Computed values

According to r2SCAN with the gap of HSE06, with independent particles, PbV2O6 in C2/m (gap: HSE06, wavelength: 193, period: 100, width: 30, height: 150) has a film RI at 193 nm of 2.43 and an imaginary part of the film's refractive index at 193 nm of 1.18.